With r2SCAN, we obtain for HfIrGe (space group Pnma, No. 62) a volume of the conventional unit cell (Z = 4) of 197.2 Å³.